At the HSE level, Pt₂B (P6₃/mmc) shows a cell volume (Z = 2) of 75.93 Å³ and a volume per atom of 12.66 Å³.
At the HISS level, Pb₃ZnSe₄ (I-42m) shows a unit cell volume of 555.3 Å³ and a number of atoms in the cell of 16.
According to CHGNet 0.3.0 (machine-learned potential), AlGaPAs (Pmc21) has a cell volume of 176.8 Å³ and a number of formula units Z of 2.
At the r²SCAN+SOC level, Ti₆In₂N (P-3m1) shows a unit cell volume (9 atoms) of 146.0 Å³.
According to r²SCAN+U, Sr₄Mn₃O₉ (P321) has a volume of the conventional unit cell of 626.9 Å³, a number of formula units Z of 3 and a volume per atom of 13.06 Å³.
According to GGA-PBEsol, Ni₃InSn₂ (P6/mmm) has a unit cell volume of 100.7 Å³ and a number of formula units Z of 1.
At the PBE+D3(BJ) level, ordered Mg₀.₅Zn₀.₅O (P-4m2) shows a unit cell volume of 47.90 Å³ and a number of atoms in the cell of 4.
According to r²SCAN, SrLaCuTiO₆ (P2/c) has a volume of the unit cell of 470.4 Å³, a number of formula units Z of 4 and a volume per atom of 11.76 Å³.
According to MACE-MPA-0 (machine-learned potential), Pr₂PdZnO₆ (R-3) has a conventional cell volume (hexagonal axes, 30 atoms) of 377.2 Å³.
According to PET-MAD-S 1.6 (machine-learned potential), Sc₂AlAs₃ (P-6m2) has a cell volume V of 122.2 Å³ and a number of atoms in the cell of 6.
According to r²SCAN, YNiMn (Pmma) has a cell volume V (6 atoms) of 104.3 Å³ and a volume per atom of 17.39 Å³.
At the r²SCAN level, BaMgThO₄ (Cmc2₁) shows a unit-cell volume of 459.5 Å³ and a number of formula units Z of 4.